First-principles data

Compound & Symmetry & Functional & Unit-cell volume (hexagonal axes) [Å³] & Number of atoms in the cell \\
\hline
HfZr7C4N & R3m & MS-PBEl & 613.2 & 39 \\